DFT results

Ca1 Cl6 Ge1 K2 (#146) was studied in r²SCAN+rVV10, where its electron occupation of the 3p subshell per potassium atom equals 6.0, its centroid of the occupied K 3p PDOS (E_VBM = 0) equals -12.33 eV, its electron occupation of the 4s subshell per germanium atom equals 2.0, its centroid of the occupied Ge 4s PDOS (E_VBM = 0) equals -5.38 eV, its electron occupation of the 4p subshell per germanium atom equals 1.5 and its electron occupation of the 3p subshell per chlorine atom equals 5.6.

O10 Pb1 Si1 Te1 Zn4 (#62) was studied in DFT-r2SCAN, where its electron occupation of the 2p subshell per oxygen atom equals 5.2 and its centroid of the occupied O 2p PDOS (E_VBM = 0) equals -2.83 eV.